Simulation summary

HfN2OZr (#107)
functional: r2SCAN meta-GGA
vibrational free energy (50 K): 69 meV/atom
vibrational free energy (100 K): 67 meV/atom
vibrational free energy (200 K): 58 meV/atom
vibrational free energy (298 K): 41 meV/atom
vibrational free energy (600 K): -47 meV/atom
vibrational free energy (1000 K): -218 meV/atom

AsLiMn (#129)
functional: r2SCAN meta-GGA
vibrational free energy (50 K): 38 meV/atom
vibrational free energy (100 K): 36 meV/atom
vibrational free energy (200 K): 21 meV/atom
vibrational free energy (298 K): -4 meV/atom
vibrational free energy (600 K): -123 meV/atom
vibrational free energy (1000 K): -338 meV/atom

CoC2N4H2 (Pnnm)
functional: r2SCAN meta-GGA
vibrational free energy (50 K): 155 meV/atom
vibrational free energy (100 K): 154 meV/atom
vibrational free energy (200 K): 148 meV/atom
vibrational free energy (298 K): 135 meV/atom
vibrational free energy (600 K): 71 meV/atom
vibrational free energy (1000 K): -59 meV/atom

AlInS3 (#36)
functional: r2SCAN+rVV10
vibrational free energy (50 K): 42 meV/atom
vibrational free energy (100 K): 39 meV/atom
vibrational free energy (200 K): 25 meV/atom
vibrational free energy (600 K): -115 meV/atom
vibrational free energy (1000 K): -326 meV/atom

CuLuS2 (#156)
functional: r2SCAN meta-GGA
vibrational free energy (50 K): 34 meV/atom
vibrational free energy (100 K): 30 meV/atom
vibrational free energy (200 K): 11 meV/atom
vibrational free energy (298 K): -18 meV/atom
vibrational free energy (600 K): -150 meV/atom
vibrational free energy (1000 K): -384 meV/atom

Bi2NiPtO6 (R3)
functional: r2SCAN+U
vibrational free energy (50 K): 56 meV/atom
vibrational free energy (100 K): 54 meV/atom
vibrational free energy (200 K): 42 meV/atom
vibrational free energy (298 K): 21 meV/atom
vibrational free energy (600 K): -79 meV/atom
vibrational free energy (1000 K): -269 meV/atom

V5Si3 (P63/mcm)
functional: r2SCAN meta-GGA
vibrational free energy (50 K): 53 meV/atom
vibrational free energy (100 K): 52 meV/atom
vibrational free energy (200 K): 43 meV/atom
vibrational free energy (298 K): 25 meV/atom
vibrational free energy (600 K): -68 meV/atom
vibrational free energy (1000 K): -249 meV/atom

CoIn2GeO6 (R3)
functional: r2SCAN+U
vibrational free energy (50 K): 66 meV/atom
vibrational free energy (100 K): 65 meV/atom
vibrational free energy (200 K): 56 meV/atom
vibrational free energy (298 K): 41 meV/atom
vibrational free energy (600 K): -44 meV/atom
vibrational free energy (1000 K): -211 meV/atom

titanium niobium phosphate (TiNb(PO4)3) (#161)
functional: r2SCAN meta-GGA
vibrational free energy (50 K): 94 meV/atom
vibrational free energy (100 K): 93 meV/atom
vibrational free energy (200 K): 85 meV/atom
vibrational free energy (298 K): 72 meV/atom
vibrational free energy (600 K): 0.0 meV/atom
vibrational free energy (1000 K): -146 meV/atom

AlO4Pt (#109)
functional: r2SCAN meta-GGA
vibrational free energy (50 K): 84 meV/atom
vibrational free energy (100 K): 83 meV/atom
vibrational free energy (200 K): 78 meV/atom
vibrational free energy (298 K): 67 meV/atom
vibrational free energy (600 K): 0.0 meV/atom
vibrational free energy (1000 K): -141 meV/atom

ZnMnCr4Se8 (F-43m)
functional: r2SCAN meta-GGA
vibrational free energy (50 K): 33 meV/atom
vibrational free energy (100 K): 29 meV/atom
vibrational free energy (200 K): 12 meV/atom
vibrational free energy (298 K): -16 meV/atom
vibrational free energy (600 K): -145 meV/atom
vibrational free energy (1000 K): -375 meV/atom

huntite-type YGa3(BO3)4 (R32)
functional: r2SCAN meta-GGA
vibrational free energy (50 K): 101 meV/atom
vibrational free energy (100 K): 100 meV/atom
vibrational free energy (200 K): 94 meV/atom
vibrational free energy (298 K): 82 meV/atom
vibrational free energy (600 K): 17 meV/atom
vibrational free energy (1000 K): -121 meV/atom

Ge2P2Sr (#105)
functional: r2SCAN meta-GGA
vibrational free energy (50 K): 35 meV/atom
vibrational free energy (100 K): 31 meV/atom
vibrational free energy (200 K): 13 meV/atom
vibrational free energy (298 K): -16 meV/atom
vibrational free energy (600 K): -146 meV/atom
vibrational free energy (1000 K): -377 meV/atom